DFT results

La2Cu2Ag (Cmmm, #65); r2SCAN; optical reflectivity R at 450 nm 40 %; optical reflectivity R at 550 nm 55 %; optical reflectivity R at 633 nm 67 %; optical reflectivity R at 650 nm 69 %
Sr2FeHfO6 (P4/mmm); r2SCAN+U; optical reflectivity R at 450 nm 21 %; optical reflectivity R at 550 nm 15 %; optical reflectivity R at 633 nm 14 %; optical reflectivity R at 650 nm 15 %
La2PtZn7 (P-4m2, #115); r2SCAN; optical reflectivity R at 450 nm 58 %; optical reflectivity R at 550 nm 59 %; optical reflectivity R at 633 nm 65 %; optical reflectivity R at 650 nm 67 %
Sr3Ag2Ge4 (C2/m, #12); r2SCAN; optical reflectivity R at 450 nm 44 %; optical reflectivity R at 550 nm 41 %; optical reflectivity R at 633 nm 40 %; optical reflectivity R at 650 nm 40 %
Zr3Tc2Au (P4/mmm); r2SCAN; optical reflectivity R at 450 nm 54 %; optical reflectivity R at 550 nm 51 %; optical reflectivity R at 633 nm 52 %; optical reflectivity R at 650 nm 52 %
Ca3Sn4 (Immm); r2SCAN; optical reflectivity R at 450 nm 47 %; optical reflectivity R at 550 nm 43 %; optical reflectivity R at 633 nm 41 %; optical reflectivity R at 650 nm 40 %
Zr6AlP2 (P-62m, #189); r2SCAN; optical reflectivity R at 450 nm 43 %; optical reflectivity R at 550 nm 57 %; optical reflectivity R at 633 nm 63 %; optical reflectivity R at 650 nm 63 %
Zr4RhPd (P4/mcc, #124); r2SCAN; optical reflectivity R at 450 nm 53 %; optical reflectivity R at 550 nm 60 %; optical reflectivity R at 633 nm 61 %; optical reflectivity R at 650 nm 61 %